According to HSE06, Ba8Zn3HgAs2P6 (space group P1) (remark: doubtful: it includes the strain energy of another functional's geometry) has an excess enthalpy over a mechanical mixture of P1 Ba4Hg2AsP3 and P1 Ba4Zn2AsP3 of 2.979 meV atom⁻¹.